With a dielectric-dependent hybrid + spin-orbit coupling, we obtain for the β-Ga2O3–β-(AlxGa1−x)2O3 (x = 0.125) heterointerface, (010) orientation, at the in-plane lattice constant of β-Ga2O3 (remark: this method failed a lab check: barrier for holes) a hole barrier from β-Ga2O3 into β-Al0.25Ga1.75O3 of -0.022 eV. Calculations on the AlxGa1−xN (x = 0.1875)–AlxGa1−xN (x = 0.5) heterointerface, (10−10) orientation, at the in-plane lattice constant of Al0.1875Ga0.8125N with HSE06 + spin-orbit coupling (remark: this method failed a lab check: barrier for holes) yield a hole barrier from Al0.1875Ga0.8125N into Al0.5Ga0.5N of 0.165 eV. With a dielectric-dependent hybrid + spin-orbit coupling, we obtain for the LaAlxSc1−xO3 (x = 0.75)–SrHfxGe1−xO3 (x = 0.25) heterointerface, (001) orientation, at the in-plane lattice constant of LaAl0.75Sc0.25O3 a hole barrier from LaAl0.75Sc0.25O3 into SrHf0.25Ge0.75O3 of 0.170 eV, a calculated band gap E_g of LaAl0.75Sc0.25O3 of 5.934 eV and a calculated band gap E_g of SrHf0.25Ge0.75O3 of 4.750 eV. With HSE06 + spin-orbit coupling, we obtain for In0.25Al0.75P/Ge on GaAs(110) a hole barrier from In0.25Al0.75P into Ge of -1.484 eV, a calculated band gap E_g of In0.25Al0.75P of 2.154 eV and a calculated band gap E_g of Ge of 0.711 eV. Calculations on the LaxY1−xScO3 (x = 0.5)–KTaO3 heterointerface, (001) orientation, at the in-plane lattice constant of KTaO3 with a dielectric-dependent hybrid + spin-orbit coupling yield a hole barrier from La0.5Y0.5ScO3 into KTaO3 of 0.039 eV, a calculated band gap E_g of La0.5Y0.5ScO3 of 6.321 eV and a calculated band gap E_g of KTaO3 of 3.775 eV. Calculations on the AlxGa1−xN (x = 0.5)–AlxGa1−xN (x = 0.125) heterointerface, (0001) orientation, at the in-plane lattice constant of GaN with HSE06 + spin-orbit coupling (remark: this method failed a lab check: barrier for holes) yield a hole barrier from Al0.5Ga0.5N into Al0.125Ga0.875N of -0.230 eV. Calculations on SrGeO3/SrSn0.75Ti0.25O3 on SrTiO3(001) with a dielectric-dependent hybrid + spin-orbit coupling yield a hole barrier from SrGeO3 into SrSn0.75Ti0.25O3 of 0.617 eV, a calculated band gap E_g of SrGeO3 of 2.206 eV and a calculated band gap E_g of SrSn0.75Ti0.25O3 of 5.517 eV. Calculations on β-Al1.25Ga0.75O3/β-Al1.5In0.25Ga0.25O3 on β-Al1.25Ga0.75O3(010) with a dielectric-dependent hybrid + spin-orbit coupling (remark: this method failed a lab check: barrier for holes) yield a hole barrier from β-Al1.25Ga0.75O3 into β-Al1.5In0.25Ga0.25O3 of 0.123 eV. With a dielectric-dependent hybrid + spin-orbit coupling, we obtain for AgTaO3/La0.5Y0.5Al0.5Sc0.5O3 on AgTaO3(001) a hole barrier from AgTaO3 into La0.5Y0.5Al0.5Sc0.5O3 of 0.688 eV, a calculated band gap E_g of AgTaO3 of 3.324 eV and a calculated band gap E_g of La0.5Y0.5Al0.5Sc0.5O3 of 6.624 eV. Calculations on the AlAs1−xSbx (x = 0.625)–HgxZn1−xTe (x = 0.3125) heterointerface, (110) orientation, at the in-plane lattice constant of ZnTe with HSE06 + spin-orbit coupling yield a hole barrier from AlAs0.375Sb0.625 into Hg0.3125Zn0.6875Te of -0.0891 eV, a calculated band gap E_g of AlAs0.375Sb0.625 of 1.47 eV and a calculated band gap E_g of Hg0.3125Zn0.6875Te of 1.12 eV. With a dielectric-dependent hybrid + spin-orbit coupling, we obtain for the SrxPb1−xTiO3 (x = 0.5)–BaxPb1−xTiO3 (x = 0.5) heterointerface, (001) orientation, at the in-plane lattice constant of Ba0.5Pb0.5TiO3 a hole barrier from Sr0.5Pb0.5TiO3 into Ba0.5Pb0.5TiO3 of 0.131 eV, a calculated band gap E_g of Sr0.5Pb0.5TiO3 of 2.604 eV and a calculated band gap E_g of Ba0.5Pb0.5TiO3 of 2.553 eV. Calculations on the β-(InxGa1−x)2O3 (x = 0.125)–β-Al0.25In0.25Ga1.5O3 heterointerface, (001) orientation, at the in-plane lattice constant of β-Ga2O3 with a dielectric-dependent hybrid + spin-orbit coupling (remark: this method failed a lab check: barrier for holes) yield a hole barrier from β-In0.25Ga1.75O3 into β-Al0.25In0.25Ga1.5O3 of 0.010 eV. Calculations on the PbHfO3–Sr0.5Pb0.5Hf0.5Sn0.5O3 heterointerface, (001) orientation, at the in-plane lattice constant of PbHfO3 with a dielectric-dependent hybrid + spin-orbit coupling yield a hole barrier from PbHfO3 into Sr0.5Pb0.5Hf0.5Sn0.5O3 of 0.193 eV, a calculated band gap E_g of PbHfO3 of 3.484 eV and a calculated band gap E_g of Sr0.5Pb0.5Hf0.5Sn0.5O3 of 4.607 eV. With HSE06 + spin-orbit coupling, we obtain for Mg0.0625Zn0.9375O/Mg0.3125Zn0.6875O on GaN(0001) (remark: this method failed a lab check: barrier for holes) a hole barrier from Mg0.0625Zn0.9375O into Mg0.3125Zn0.6875O of 0.211 eV. With a dielectric-dependent hybrid + spin-orbit coupling, we obtain for the CaHfO3–BaxPb1−xSnO3 (x = 0.5) heterointerface, (001) orientation, at the in-plane lattice constant of CaHfO3 a hole barrier from CaHfO3 into Ba0.5Pb0.5SnO3 of -0.535 eV, a calculated band gap E_g of CaHfO3 of 6.698 eV and a calculated band gap E_g of Ba0.5Pb0.5SnO3 of 3.160 eV. With a dielectric-dependent hybrid + spin-orbit coupling, we obtain for the PbZrxSn1−xO3 (x = 0.5)–Ca0.5Pb0.5Zr0.5Hf0.5O3 heterointerface, (001) orientation, at the in-plane lattice constant of Ba0.5Ca0.5Zr0.75Ti0.25O3 a hole barrier from PbZr0.5Sn0.5O3 into Ca0.5Pb0.5Zr0.5Hf0.5O3 of -0.453 eV, a calculated band gap E_g of PbZr0.5Sn0.5O3 of 3.201 eV and a calculated band gap E_g of Ca0.5Pb0.5Zr0.5Hf0.5O3 of 4.482 eV. With a dielectric-dependent hybrid + spin-orbit coupling, we obtain for β-Al0.25Ga1.75O3/β-Al1.25Ga0.75O3 on β-Al1.25Ga0.75O3(001) (remark: this method failed a lab check: barrier for holes) a hole barrier from β-Al0.25Ga1.75O3 into β-Al1.25Ga0.75O3 of 0.173 eV. With a dielectric-dependent hybrid + spin-orbit coupling, we obtain for the Sr0.5Pb0.5Hf0.25Sn0.75O3–SrHfxSn1−xO3 (x = 0.75) heterointerface, (001) orientation, at the in-plane lattice constant of NdScO3 a hole barrier from Sr0.5Pb0.5Hf0.25Sn0.75O3 into SrHf0.75Sn0.25O3 of 1.117 eV, a calculated band gap E_g of Sr0.5Pb0.5Hf0.25Sn0.75O3 of 4.319 eV and a calculated band gap E_g of SrHf0.75Sn0.25O3 of 6.802 eV. Calculations on the BaSnxTi1−xO3 (x = 0.25)–YScxIn1−xO3 (x = 0.75) heterointerface, (001) orientation, at the in-plane lattice constant of NdScO3 with a dielectric-dependent hybrid + spin-orbit coupling yield a hole barrier from BaSn0.25Ti0.75O3 into YSc0.75In0.25O3 of 0.068 eV, a calculated band gap E_g of BaSn0.25Ti0.75O3 of 3.487 eV and a calculated band gap E_g of YSc0.75In0.25O3 of 6.479 eV. Calculations on the SrxPb1−xSnO3 (x = 0.5)–KNbO3 heterointerface, (001) orientation, at the in-plane lattice constant of Sr0.5Pb0.5HfO3 with a dielectric-dependent hybrid + spin-orbit coupling yield a hole barrier from Sr0.5Pb0.5SnO3 into KNbO3 of 0.138 eV, a calculated band gap E_g of Sr0.5Pb0.5SnO3 of 3.198 eV and a calculated band gap E_g of KNbO3 of 2.697 eV. Calculations on the KxNa1−xSbO3 (x = 0.5)–NaTaxSb1−xO3 (x = 0.5) heterointerface, (001) orientation, at the in-plane lattice constant of SrTiO3 with a dielectric-dependent hybrid + spin-orbit coupling yield a hole barrier from K0.5Na0.5SbO3 into NaTa0.5Sb0.5O3 of -0.044 eV, a calculated band gap E_g of K0.5Na0.5SbO3 of 2.540 eV and a calculated band gap E_g of NaTa0.5Sb0.5O3 of 5.286 eV. With HSE06 + spin-orbit coupling, we obtain for the InxGa1−xN (x = 0.0625)–InxAl1−xN (x = 0.125) heterointerface, (0001) orientation, at the in-plane lattice constant of GaN (remark: this method failed a lab check: barrier for holes) a hole barrier from In0.0625Ga0.9375N into In0.125Al0.875N of 0.541 eV. With a dielectric-dependent hybrid + spin-orbit coupling, we obtain for the YScO3–SrTiO3 heterointerface, (001) orientation, at the in-plane lattice constant of KTaO3 a hole barrier from YScO3 into SrTiO3 of -0.268 eV, a calculated band gap E_g of YScO3 of 6.53 eV and a calculated band gap E_g of SrTiO3 of 3.37 eV.